With HISS, we obtain for Cu2InGaS4 (I-4) (remark: without LO-TO splitting) a highest zone-center phonon of 362 cm-1.

Calculations on tetragonal ZrO2(100) deposited on cubic GeTe(110), lattice match 2 with r2SCAN+rVV10 yield a work of separation of 0.765 J/m², a shortest distance across of 1.88 Å and an interface dipole of -1.57 eV.

With r²SCAN, we obtain for WRe2N (P3m1, no. 156) a volume of 12.5 Å³/atom.

In the lab, Mn (β, P4132) shows a band gap of 0 eV (metallic, no gap). Calculations on hcp Mn (P63/mmc) with BEEF-vdW yield a theoretical band gap of 0.00 eV.

With GGA-PBEsol, we obtain for Rb2Li2CaZnSe4 (C222, no. 21) (+2.25% shear deformation between [010] and [001]) a lowest optical phonon at the zone centre (negative if imaginary) of 44.52 cm⁻¹, a mean electronic relative permittivity of 4.535 and a long-wavelength refractive index (mean over directions) of 2.130.

Calculations on Sc2SeS2 (Immm, no. 71) with r²SCAN yield an electron density of states mass of 0.68 m_e, an effective density of conduction states at 300 K of 1.4e+19 per cm³, a distance to the next conduction band of 0.60 eV, a hole mass of 0.47 m_e, a hole density of states mass of 0.59 m_e and an effective density of valence states at 300 K of 1.1e+19 per cm³.

With r2SCAN+U, we obtain for Ca2MnGaO5 (Pnma, no. 62) (temperature: 600 K) a lattice thermal conductivity of 2.4 W/(m K), an isotopically pure lattice thermal conductivity of 2.4 W/(m K), a lattice thermal conductivity in 100 nm grains of 2.2 W/(m K), a lattice thermal diffusivity of 0.74 mm²/s, an isochoric heat capacity of 3.17 MJ/(m³ K) and a heat capacity weighted anharmonic linewidth percent of frequency of 6.4.

Calculations on K2PbCrCl6 (P-1, no. 2) with r2SCAN+U+rVV10 yield a distance to the next valence band of its spin of 1.06 eV.

With r²SCAN, we obtain for YMgAu4 (C2/m, no. 12) an interband ε2 (0.5 eV) of 28, an interband ε2 (0.75 eV) of 29, an interband ε2 (1 eV) of 21, an interband ε2 (1.25 eV) of 20, an interband ε2 (1.5 eV) of 17 and an interband ε2 (2 eV) of 20.

With r²SCAN, we obtain for Sc6SbS4 (Cmcm) a volume of 19.4 Å³/atom.

With r2SCAN+rVV10, we obtain for Cd2BeTe3 (P42/mnm) a volume of 31.4 Å³/atom.

Calculations on BaAuInGe2 (I4mm, no. 107) with r²SCAN yield a colour CIELAB (L*) of 79, a colour CIELAB (a*) of -1, a colour CIELAB (b*) of 8 and a colour CIELAB (C*) of 8.

Calculations on Zn2VO(PO4)2 (I4cm, no. 108) with r2SCAN+U yield an electron effective mass of 18.00 m_e.

Calculations on NaAg4Cl5 (I4/mmm, no. 139) with GGA-PBEsol yield a lowest optical phonon at the zone centre (negative if imaginary) of 20.69 cm⁻¹, a mean electronic relative permittivity of 4.840, a long-wavelength refractive index (mean over directions) of 2.200 and a birefringence (extraordinary less ordinary index) of -0.029.

With HSE, we obtain for Cs(O2)4 (Immm, no. 71) a theoretical band gap of 1.41 eV.

Calculations on Nb4NiC2 (Cmcm, no. 63) with r²SCAN yield an interband ε2 (3 eV) of 18 and an interband ε2 (5 eV) of 11.

Calculations on In/H-terminated diamond(111) with r2SCAN with HSE06 band edges (remark: this method failed its lab check) yield an electron barrier of 4.81 eV and a hole barrier of 0.49 eV.

With HSE06 with spin–orbit coupling, we obtain for electrons in SrCaMgP2 (Cmc21) a highest power factor over relaxation time (with a coefficient of at least 100 microvolt per K, 600 K) of 10 ×10¹⁰ W/(m K² s) and a highest power factor over relaxation time (with a coefficient of at least 100 microvolt per K, 900 K) of 22 ×10¹⁰ W/(m K² s).

Calculations on ZrNb2N4 (Pbcn, no. 60) (without spin polarization) with r²SCAN yield a density of 6.45 g/cm³, a cohesive energy of 6.68 eV/atom and a states at Fermi level of 0.582 per eV per atom.

With r2SCAN+rVV10, we obtain for 1T-titanium ditelluride a states at the Fermi level of 0.42 per eV per atom.

Calculations on SrY3Ir8 (R3m) with r²SCAN yield an electrons per atom (filled shells, Y 4d) of 2.1, a band centre from the Fermi level (filled shells, Y 4d) of -2.90 eV, an electrons per atom (filled shells, Ir 5d) of 8.0 and a band centre from the Fermi level (filled shells, Ir 5d) of -2.87 eV.

Calculations on the interface of In0.1875Ga0.8125As0.25Sb0.75 with In0.625Al0.375As0.5Sb0.5 grown on GaSb(001) with HSE06 with spin–orbit coupling yield an electron barrier from the first layer into the second of 0.156 eV, a hole barrier from the first layer into the second of 0.314 eV, a theoretical first layer's gap of 0.313 eV and a theoretical second layer's gap of 0.784 eV.

With r²SCAN, we obtain for CaYRu4 (F-43m, no. 216) a magnetic moment of 0.55 μB/atom.

With r²SCAN, we obtain for Y2Mo2Ge2C (C2/m, no. 12) a colour CIELAB (L*) of 76, a colour CIELAB (a*) of -2, a colour CIELAB (b*) of 2 and a colour CIELAB (C*) of 3.

With a learned potential, in random cells that it relaxed and DFT didn't, we obtain for Ba2BiAlTe3Se2 (Pnma) (pair: Se Te) an ordering energy by a learned potential, in cells that it relaxed and DFT didn't of 16 meV per atom.

Calculations on Mn2N (Pnnm) (+1% biaxial strain in the (001) plane) with r²SCAN yield a longest distance from N to its first shell of neighbours of 1.999 Å and a strain normal to the (001) plane of -0.436 %.

With HSE, we obtain for Pb2OsF8 (P-1) a theoretical band gap of 2.42 eV.

With r2SCAN with spin–orbit coupling, we obtain for holes in Ba2V2O7 (P-1) (remark: The holes are so heavy that they may hop rather than move in bands, which the calculation assumes) a Seebeck coefficient at 600 K (doping 1e+18 per cm³) of 764 μV/K, a Seebeck coefficient at 600 K (doping 1e+19 per cm³) of 566 μV/K, a Seebeck coefficient at 600 K (doping 1e+20 per cm³) of 367 μV/K and a Seebeck coefficient at 600 K (doping 1e+21 per cm³) of 164 μV/K.

With r²SCAN, we obtain for CaCd2NpO6 (R3, no. 146) a magnetic moment of 0.10 μB/atom.

Calculations on Ca2Mg3Cu2 (C2/m, no. 12) with r²SCAN yield a bulk modulus of 42 GPa.

Calculations on K2LiPO4 (C2/m, no. 12) with r²SCAN yield an energy above hull of 0.0 meV/atom, a cohesive energy of 4.73 eV/atom and a density of 2.73 g/cm³.

With GGA-PBEsol, we obtain for SrCaSn2TeS3 (Pm, no. 6) a formation energy of -1.16 eV/atom.